Computed values

| compound | symmetry | method | result |
|---|---|---|---|
| ZrOsP | P-62m | r2SCAN meta-GGA | interband ε<sub>2</sub> at 3 eV 21; interband ε<sub>2</sub> at 5 eV 11 |
| Sr2N | P-3m1 | r2SCAN+rVV10 | interband ε<sub>2</sub> at 3 eV 5.6; interband ε<sub>2</sub> at 5 eV 2.0 |
| Hf4Au2CN | P-3m1 | r2SCAN meta-GGA | interband ε<sub>2</sub> at 3 eV 11; interband ε<sub>2</sub> at 5 eV 6.8 |
| Pt6Sn2B | C2/m | r2SCAN meta-GGA | interband ε<sub>2</sub> at 3 eV 18; interband ε<sub>2</sub> at 5 eV 8.2 |
| Sr<sub>2</sub>Pt<sub>3</sub>InGe<sub>4</sub> | P-4m2, no. 115 | r2SCAN meta-GGA | interband ε<sub>2</sub> at 3 eV 8.6; interband ε<sub>2</sub> at 5 eV 7.4 |
| BaCa2Zn2Ge2 | R-3m | r2SCAN meta-GGA | interband ε<sub>2</sub> at 0.5 eV 9.8; interband ε<sub>2</sub> at 0.75 eV 15; interband ε<sub>2</sub> at 1 eV 17; interband ε<sub>2</sub> at 1.25 eV 12; interband ε<sub>2</sub> at 1.5 eV 9.4; interband ε<sub>2</sub> at 2 eV 16 |
| NbV<sub>5</sub>Ir<sub>2</sub> | P-4m2, no. 115 | r2SCAN meta-GGA | interband ε<sub>2</sub> at 3 eV 18; interband ε<sub>2</sub> at 5 eV 11 |
| SrAg2Au3 | Cmcm | r2SCAN meta-GGA | interband ε<sub>2</sub> at 0.5 eV 48; interband ε<sub>2</sub> at 0.75 eV 29; interband ε<sub>2</sub> at 1 eV 37; interband ε<sub>2</sub> at 1.25 eV 32; interband ε<sub>2</sub> at 1.5 eV 28; interband ε<sub>2</sub> at 2 eV 15 |